Computed values

With r2SCAN, we obtain for the ScCuSi(210) surface (space group Pnma, #62) a surface energy of 1.50 J/m2.
Calculations on the Rb2Pb2Te3(211) surface (space group I213, #199) with r2SCAN+rVV10 (remark: perhaps lowered by a distortion) yield a surface energy of 0.31 J/m2.
With PBEsol, we obtain for the CsSrRu4As4(001) surface (space group P4/mmm, #123) a surface energy of 0.31 J/m2.
With r2SCAN+rVV10, we obtain for the (110) surface of V5Mo3 (space group P4/mmm) (8.5 Å film) a surface energy of 3.03 J/m2.
Calculations on the Ni2GaS3(010) surface (space group Cc, #9) with r2SCAN yield a surface energy of 0.52 J/m2.
Calculations on the Y3Cu4Zn2(010) surface (space group C2/m, #12) (4.3 Å film) with PBEsol yield a surface energy of 1.34 J/m2.
With HSE06, we obtain for the (010) surface of TiNb2Mo3 (space group Amm2) (4.6 Å film) (remark: doubtful: it includes the strain energy of another functional's geometry) a surface energy of 2.63 J/m2.
Calculations on the NiBiTe(11-20) surface (space group P3m1, #156) (4.0 Å film) with PBEsol yield a surface energy of 0.57 J/m2.
Calculations on the InGa4As5(10-2) surface (space group P21, #4) with r2SCAN+rVV10 yield a surface energy of 0.74 J/m2.
Calculations on the HfTa3Co2(131) surface (space group Fmm2, #42) (no spin) with r2SCAN yield a surface energy of 2.61 J/m2.
Calculations on the Mg2CdZn2Se5(101) surface (space group I-4m2, #119) with r2SCAN+rVV10 yield a surface energy of 0.64 J/m2.
Calculations on the MgCdZn2O4(010) surface (space group Pmn21, #31) with r2SCAN yield a surface energy of 1.10 J/m2.
With r2SCAN, we obtain for the (331) surface of TiNiSb (space group F-43m) a surface energy of 1.23 J/m2.
Calculations on the Co2(TeO3)F2(011) surface (space group Pnma, #62) (top layer O, then Te) with r2SCAN+U yield a surface energy of 0.50 J/m2.
Calculations on the (321) surface of Ta3In (space group Pm-3n) with r2SCAN yield a surface energy of 2.21 J/m2.
With r2SCAN, we obtain for the L21 Co2NbGa(331) surface a surface energy of 2.64 J/m2.
With r2SCAN, we obtain for the Zr3SiO8(001) surface (space group I-42m, #121) a surface energy of 1.39 J/m2.
Calculations on the (001) surface of Mo2IrNiGe2 (space group P-4m2) (18.9 Å film) with HSE06 (remark: doubtful: it includes the strain energy of another functional's geometry) yield a surface energy of 1.33 J/m2.
With PBEsol, we obtain for the Cd2Zn2Se3Te(11-20) surface (space group R3m, #160) (10.5 Å film) a surface energy of 0.32 J/m2.
Calculations on the Sc2Ru3In(100) surface (space group Cmmm, #65) (6.6 Å film) with r2SCAN yield a surface energy of 2.02 J/m2.
Calculations on the CoPt(100) surface (space group Pmma, #51) (top layer CoPt, then CoPt) with r2SCAN yield a surface energy of 1.86 J/m2.
Calculations on the (221) surface of Sc2AlSi2 (space group P4/mbm) with r2SCAN yield a surface energy of 1.45 J/m2.
With r2SCAN, we obtain for the (10-10) surface of KNaThF6 (space group P-3) (ending in half a plane of Na over F) a surface energy of 0.45 J/m2.
Calculations on the Be6NiZn(11-20) surface (space group R-3m, #166) (5.5 Å film) with HSE06 (remark: doubtful: it includes the strain energy of another functional's geometry) yield a surface energy of 1.79 J/m2.
Calculations on the NaAgF2(100) surface (space group C2/m, #12) (8.2 Å film) with SevenNet-l3i5 (machine-learned potential) yield a surface energy of 0.20 J/m2.
With PBEsol, we obtain for the TiWAs2(10-10) surface (space group P-6m2, #187) a surface energy of 1.68 J/m2.
Calculations on the Eu4OBr6(11-20) surface (space group P63mc, #186) (top layer Br (out of EuBr2), then EuBr (out of EuBr2) and Eu2OBr2) with r2SCAN+rVV10 yield a surface energy of 0.36 J/m2.
Calculations on the Ra3Sn2S7(001) surface (space group P21/c, #14) with r2SCAN+rVV10 yield a surface energy of 0.57 J/m2.
With vdW-DF-C09, we obtain for the AuZn5(10-10) surface (space group P-62m, #189) (4.1 Å film) (remark: doubtful: it includes the strain energy of another functional's geometry) a surface energy of 1.78 J/m2.
With r2SCAN, we obtain for the Cs2ZrBi2(110) surface (space group Ibam, #72) a surface energy of 0.15 J/m2.
With r2SCAN, we obtain for the (310) surface of Cr5B3 (space group I4/mcm) (no spin) a surface energy of 3.86 J/m2.
Calculations on the (100) surface of K2PdTe2 (space group Immm) (8.0 Å film) with r2SCAN yield a surface energy of 0.62 J/m2.